DFT results

Within r2SCAN, AgCu2GeS4 (I-42m) is found to have a states at the Fermi level of 0.77 per eV per atom.